Simulation summary

[r²SCAN] double perovskite Ba2ScTaO6 (Fm-3m): total spin moment per formula unit = 0.00 μB
[r²SCAN] half-Heusler ScAuSn (F4̄3m, cubic): magnetic moment per formula unit = 0.00 μB
[r²SCAN] CsTi2AsTe2 (P4/mmm) (remark: the magnetic order is undecided): magnetic moment = 1.95 μB per formula unit
[r2SCAN+rVV10] magnesium orthotellurate (R3, rhombohedral): magnetic moment per formula unit = 0.00 μB
[r²SCAN] Zr₂(PO₄)₃ (R3̄c, rhombohedral): magnetic moment per formula unit = 1.00 μB
[r²SCAN] Hf₄GaC₂ (hafnium gallium carbide) (Cmcm, orthorhombic): magnetic moment = 0.00 μB/formula unit
[r²SCAN] Ca₂ScSbO₆ (P2₁/c, monoclinic): total spin moment = 0.00 μB per formula unit
[LDA+U] CuFe₂IO₆ (R3, rhombohedral): total magnetic moment per formula unit = 0.00 μB
[LAK] MnFePtPd₅ intermetallic (Pmmm, orthorhombic) (remark: another spin order may be lower): total magnetic moment = 9.47 μB per formula unit
[r²SCAN] TiVRe₁₀N₆ (titanium vanadium rhenium nitride) (P3m1, trigonal): magnetic moment = 0.00 μB/formula unit
[r²SCAN] PtCdPb (F-43m): total magnetic moment = 0.00 μB/formula unit
[r²SCAN] Ni3CuGe4 (Pm): total magnetic moment per formula unit = 0.00 μB
[r²SCAN] VNi₃Ir intermetallic (Cm, monoclinic): magnetic moment per formula unit = 1.6 μB
[optB86b-vdW] L11 PtCo (R3̄m, rhombohedral) (remark: not the ground state): net magnetic moment = 0.00 μB/formula unit
[r²SCAN] Ti₂Zn₃Sn intermetallic (Cmcm, orthorhombic): magnetic moment = 0.00 μB/formula unit
[r2SCAN+rVV10] Na₅LiBi₂ intermetallic (R3̄m, rhombohedral): total spin moment per formula unit = 0.00 μB
[r2SCAN+D4] I₅Br₂Cl (P1, triclinic): magnetic moment = 0.00 μB/formula unit
[v2-sregTM] Ni₆ZnIn intermetallic (P6̄m2, hexagonal) (remark: another spin order may be lower): total spin moment per formula unit = 2.11 μB
[r²SCAN] La₅Pd₂Al₃ intermetallic (Cmcm, orthorhombic): net magnetic moment = 0.00 μB per formula unit
[r2SCAN+rVV10] Au₂InGa₂Sn intermetallic (R3m, rhombohedral): magnetic moment per formula unit = 0.00 μB
[r²SCAN] CaDyTe2 (P4/mmm) (remark: 4f moments left out): total spin moment = 0.00 μB/formula unit
[r²SCAN] Sr₂NbO₃N (Cmc2₁, orthorhombic): total magnetic moment per formula unit = 0.00 Bohr magnetons
[r2SCAN+rVV10] CuSi₂N₃ (Cmc2₁, orthorhombic): total magnetic moment = 0.00 μB/formula unit
[r2SCAN+rVV10] Hf4GeSe9 (R-3m): total magnetic moment per formula unit = 0.00 Bohr magnetons
[r²SCAN] Nb₇Ru₆B₈ (niobium ruthenium boride) (P6/m, hexagonal): total magnetic moment = 0.00 μB per formula unit
[PBE0] A15 V₃Ge (Pm3̄n, cubic): magnetic moment = 0.5 μB/formula unit
[r²SCAN] CsPtSn (F-43m): magnetic moment per formula unit = 0.00 μB
[PBEsol] MnPtCoNi5 (P4/mmm) (remark: another spin order may be lower): magnetic moment per formula unit = 8.18 μB
[r2SCAN+rVV10] Y₆B₇F₆ (Amm2, orthorhombic): total spin moment per formula unit = 0.00 μB
[r2SCAN+rVV10] CsAg₂I₂Cl (P4/mmm, tetragonal): magnetic moment = 0.00 μB per formula unit
[r²SCAN] Y3NiAl2Si3 (Amm2): magnetic moment = 0.00 μB/formula unit
[r2SCAN0] wurtzite lithium chloride: net moment = 0.00 μB/formula unit